First-principles data

With PBE+D3(BJ), we obtain for a two-dimensional crystal of monoclinic BiTaSe4 in No. 8 (1L) a cleavage energy of 0.43 J/m².
With PBE+D3(BJ), we obtain for a two-dimensional crystal of trigonal La2PI2 in No. 164 (2-layer-thick film) (remark: doubtful) a cleavage energy of 0.25 J/m².
With PBE+D3(BJ), we obtain for a two-dimensional crystal of monoclinic Hf2Zr2Se5Te3 in No. 6 (1L) a cleavage energy of 0.46 J/m².
Calculations on a two-dimensional crystal of CdCl2-type magnesium dichloride (3-layer-thick film) with PBE+D3(BJ) yield a cleavage energy of 0.21 J/m².
With PBE+D3(BJ), we obtain for a two-dimensional crystal of trigonal ZrSeTe in No. 156 (1L) a cleavage energy of 0.49 J/m².
Calculations on a sheet of Pt3Se4Te2 in P3m1 (2 layers) with PBE+D3(BJ) yield a cleavage energy of 0.84 J/m².
With PET-MAD-S 1.6+D3(BJ) (machine-learned potential), we obtain for a two-dimensional crystal of monoclinic HfZrS4 in No. 10 (1L) a cleavage energy of 0.34 J/m².
With PET-OMat-S+D3(BJ) (machine-learned potential), we obtain for a sheet of ScSbSe2Te in R3m (2 layers) a cleavage energy of 0.42 J/m².